Computed values

cubic ordered GaSb₀.₇₅As₀.₂₅ [P-43m] by r²SCAN+rVV10 => specific heat at 300 K 0.264 J/(g K)
monoclinic Ag₃Au₂Pd₂ [C2/m] by r²SCAN => interband ε2 (0.5 eV) 64, interband ε2 (0.75 eV) 26, interband ε2 (1 eV) 15, interband ε2 (1.25 eV) 17, interband ε2 (1.5 eV) 17, interband ε2 (2 eV) 13
cubic SbSc₃Te₃ [I4₁32], temperature: 1200 by PET-MAD => difference between the largest and the smallest expansion along the cell's axes, from 300 K to 1200 K, in dynamics under a universal potential 0.0 10⁻⁶/K
Pm2Zr2O7 [Fd-3m], (111) surface by r²SCAN => surface energy 1.10 J/m2